Simulation summary

formula & space group & functional & electron band mass [m_0] \\
\hline
Rb4K2Fe2O5 & C2/m & r2SCAN+U & 0.56 \\
Be2Zn3CdTe6 & P1 & hybrid DFT (HSE06) & 0.17 \\
LiNbSe3 & R-3 & SCAN+rVV10 & 0.80 \\
LiGa(NH2)4 & P21 & r2SCAN+rVV10 & 0.46 \\